First-principles data

[r²SCAN+rVV10 with HSE06 band edges] P63/mmc SrCuAs(10-10) on Fm-3m MgO(100): ΔEv (film relative to the substrate) = 3.65 eV, ΔEc (film relative to the substrate) = -2.52 eV
[r²SCAN+rVV10 with HSE06 band edges] F-43m InP(110) on I-42m Cu2HgSiTe4(001): ΔEv (film relative to the substrate) = -0.83 eV, ΔEc (film relative to the substrate) = -0.14 eV
[r²SCAN+rVV10 with HSE06 band edges] Sr3BiN(100) (Pm-3m)/RbCl(100) (Fm-3m) junction: ΔEv (film relative to the substrate) = 5.08 eV, ΔEc (film relative to the substrate) = -0.49 eV
[r²SCAN+rVV10 with HSE06 band edges] SnS(100) (Pnma)/Si(110) (Fd-3m) junction, coincidence cell 2: ΔEv (film relative to the substrate) = -0.0747 eV, ΔEc (film relative to the substrate) = 0.0383 eV
[r²SCAN+rVV10 with HSE06 band edges] GeSb2Te4(0001) (R-3m)/Si(110) (Fd-3m) junction, coincidence cell 3: ΔEv (film relative to the substrate) = 0.695 eV, ΔEc (film relative to the substrate) = -0.193 eV
[r²SCAN+rVV10 with HSE06 band edges] LiRhO2(0001) (R-3m)/MoS2(0001) (P63/mmc) junction: ΔEv (film relative to the substrate) = -0.01 eV, ΔEc (film relative to the substrate) = 1.93 eV
[r²SCAN+rVV10 with HSE06 band edges] BaSiO3(001) (P212121)/InP(110) (F-43m) junction: ΔEv (film relative to the substrate) = -2.35 eV, ΔEc (film relative to the substrate) = 2.73 eV
[r²SCAN+rVV10 with HSE06 band edges] P2/c ScNbO4(110) on Pm-3m BaSnO3(110): ΔEv (film relative to the substrate) = -0.350 eV, ΔEc (film relative to the substrate) = 2.20 eV